Simulation summary

| Compound | Space group | Theory | Remark | Magnetic moment [μB per formula unit] |
|---|---|---|---|---|
| hexagonal scandium iron boride (ScFe3B2) | P6/mmm | r2SCAN meta-GGA | the magnetic order is undecided | 4.69 |
| rutile titania | - | r²SCANh | - | 0.00 |
| CsCo20Ge6 | P-3m1 | r2SCAN meta-GGA | - | 34.33 |
| tetragonal yttrium manganese gallium germanide (YMn4Ga2Ge2) | I4/mmm | r²SCAN+rVV10 | - | 0.00 |